With EAM (force field), we obtain for tetragonal Fe4Pt3Ni (P4/mmm, no. 123) a V/N of 12.4 Å^3/atom. Calculations on monoclinic TlPb2InCl8 (P2/m, no. 10) with r2SCAN+rVV10 shifted to the HSE06 gap yield a n(0) of 1.96, a high-frequency relative permittivity of 3.85, a refractive index at 589 nm of 2.03, a long-wavelength birefringence of 0.053, an optical anisotropy Δn (589 nm) of 0.056 and an Abbe number Vd of 20. With HSE, we obtain for cubic BaTe (Pm-3m, no. 221) a high-frequency relative permittivity of 6.91, an index of refraction of 2.63, a refractive index anisotropy (Δn) of 0.000, a below-bandgap Fresnel reflectance of 0.201 and an electronic polarizability of 11.8 Å³ per formula unit. Measurements on BaTe (cubic, Fm-3m) find a refractive index of 2.44 (at 589 nm, 298 K). Measurements on BaTe (rock-salt, Fm-3m) find an electronic permittivity of 5.3. With r2SCAN+rVV10, we obtain for monoclinic CsTlAgCl3 (P2_1/m, no. 11) a formation energy relative to the convex hull of 51 meV/atom, a cohesive energy of 3.07 eV per atom, a ρ of 4.45 g cm⁻³ and a formation energy per atom including spin-orbit coupling of -1.336 eV per atom.